Simulation summary

monoclinic HfO₅W (Cc)
functional: CHGNet 0.3.0+D3(BJ) (machine-learned potential)
volume of the unit cell: 349.7 Å³
number of formula units Z: 4

Ge(SO3)(SeO3) (P213)
functional: r2SCAN+rVV10
volume of the unit cell: 446.0 Å³
number of atoms in the cell: 36
volume per atom: 12.39 Å³

Ni3CuAl2 (P4/mmm)
functional: HSE
volume of the unit cell (Z = 1): 69.12 Å³

LiAlVO4 (Imma)
functional: r2SCAN+U
volume of the unit cell (Z = 4): 267.7 Å³
volume per atom: 9.560 Å³

FePtO4 (Imm2)
functional: r²SCAN
volume of the unit cell: 235.3 Å³
number of formula units Z: 4

monoclinic CoCr₂Se₄ (C2/m)
functional: r²SCAN
volume of the unit cell (14 atoms): 265.7 Å³

Ta2Ir2GeSi (P-4m2)
functional: r²SCAN
volume of the unit cell: 105.3 Å³
number of formula units Z: 1

tetragonal GePtSr (I4₁md)
functional: r²SCAN
volume of the unit cell: 285.0 Å³
number of atoms in the cell: 12
volume per atom: 23.75 Å³